Simulation summary

Ga6Al4As3NP6 (space group C2) was studied in DFT-PBEsol, where its cell volume equals 789.2 Å³, its number of formula units Z equals 2 and its volume per atom equals 19.73 Å³. Within r²SCAN+rVV10, HfZr2Ru3Co3Al3 (space group Imm2, orthorhombic) is found to have a cell volume of 344.0 Å³ and a number of atoms in the cell of 24. SnGeS3 (space group Ima2, orthorhombic) was studied in r²SCAN+rVV10, where its unit cell volume (20 atoms) equals 474.6 Å³. Within EAM (force field), Fe5Pt2PdNi2 (space group Pmmm) is found to have a unit cell volume (Z = 1) of 122.4 Å³ and a volume per atom of 12.24 Å³. Ta3W2Mo2 (space group Fmmm, orthorhombic) was studied in DFT-HSE06, where its unit cell volume (28 atoms) equals 462.7 Å³. Ba3Cu3Sc4O12 (space group I4/mcm, tetragonal) was studied in DFT-r2SCAN, where its cell volume (Z = 4) equals 1189 Å³. Hf2Zr4BC3 (space group C2, monoclinic) was studied in DFT-PBEsol (remark: doubtful: it relaxed to a cell whose proportions differ from the given one's by over 8%), where its unit-cell volume (Z = 2) equals 307.3 Å³. Within r²SCAN+rVV10, ZnSnSb2 (space group P3m1, trigonal) is found to have a unit cell volume (Z = 1) of 124.1 Å³ and a volume per atom of 31.03 Å³. Within DFT-PBE, Ba2Cu2Te2Se (space group R-3m) is found to have a unit-cell volume (hexagonal axes, Z = 3) of 634.2 Å³. Within DFT-HSE06, Ti3ReNi2 (space group P4/mmm, tetragonal) is found to have a unit-cell volume (6 atoms) of 83.40 Å³. Within PET-OMat-S (machine-learned potential), Na3TaSeTe3 (space group R3m) is found to have a conventional cell volume (hexagonal axes, 24 atoms) of 759.7 Å³. CsGaSbH (space group P3m1, trigonal) was studied in DFT-r2SCAN, where its unit cell volume equals 114.0 Å³ and its number of formula units Z equals 1. PtRuO4 (space group Cmmm, orthorhombic) was studied in DFT-r2SCAN, where its volume of the unit cell equals 128.6 Å³ and its number of formula units Z equals 2. Cu3InS4 (space group Pmn2_1, orthorhombic) was studied in DFT-r2SCAN, where its unit cell volume equals 306.1 Å³ and its number of atoms in the cell equals 16. Within PET-OMat-S (machine-learned potential), Pb3SSe2 (space group I4/mmm, tetragonal) is found to have a unit cell volume of 348.9 Å³ and a number of atoms in the cell of 12. Within revPBE, Ce3Pd3Bi4 (space group I-43d, cubic) is found to have a unit-cell volume (40 atoms) of 1042 Å³ and a volume per atom of 26.04 Å³. Within optB88-vdW, YAsO2F2 (space group P-4m2, tetragonal) is found to have a conventional cell volume of 78.45 Å³ and a number of atoms in the cell of 6. Cs2Au4SbP (space group I-4m2, tetragonal) was studied in DFT-HSE06, where its unit cell volume equals 620.5 Å³ and its number of formula units Z equals 2. Within DFT-PBEsol, InAlNSb (space group P3m1) is found to have a cell volume V (Z = 1) of 85.44 Å³ and a volume per atom of 21.36 Å³. LiAlSn2F12 (space group P-1, triclinic) was studied in DFT-r2SCAN, where its unit cell volume (Z = 2) equals 395.5 Å³. chalcopyrite LiInS2 was studied in DFT-HSE06, where its unit cell volume equals 365.1 Å³ and its number of formula units Z equals 4. Within DFT-PBEsol, Hf2AlC MAX phase (space group P63/mmc) is found to have a unit cell volume (8 atoms) of 130.2 Å³ and a volume per atom of 16.27 Å³. Within rVV10, MgPbBr4 (space group P2/m, monoclinic) is found to have a unit cell volume (Z = 1) of 187.4 Å³. Within PBE+D3(BJ), Re2S2SeTe (space group P3m1) is found to have a conventional cell volume (6 atoms) of 115.8 Å³. Zr2Au3 (space group P4/nmm, tetragonal) was studied in DFT-HSE06, where its unit cell volume equals 191.2 Å³, its number of atoms in the cell equals 10 and its volume per atom equals 19.12 Å³. V3NbO10 (space group Amm2) was studied in DFT-PBE, where its unit cell volume (Z = 2) equals 425.0 Å³. In3GaTeSeS2 (space group Pm) was studied in PET-MAD-S 1.6 (machine-learned potential), where its unit cell volume equals 214.2 Å³ and its number of formula units Z equals 1. K2ZnTe2 (space group Ibam, orthorhombic) was studied in r²SCAN+rVV10, where its unit cell volume equals 694.4 Å³, its number of formula units Z equals 4 and its volume per atom equals 34.72 Å³. Within DFT (LDA), EuScAl8 (space group C2/m, monoclinic) is found to have a cell volume V of 378.6 Å³, a number of atoms in the cell of 20 and a volume per atom of 18.93 Å³. Within DFT-PBEsol, YMnCuP2 (space group I-4m2, tetragonal) (remark: not the ground state) is found to have a volume of the conventional unit cell of 143.4 Å³, a number of formula units Z of 2 and a volume per atom of 14.34 Å³. Within DFT-r2SCAN, MnPaSeS2 (space group P21/m) is found to have a conventional cell volume (10 atoms) of 220.4 Å³. Within r²SCAN-L, CaCdSi (space group Cmcm, orthorhombic) is found to have a conventional cell volume of 280.5 Å³ and a number of atoms in the cell of 12.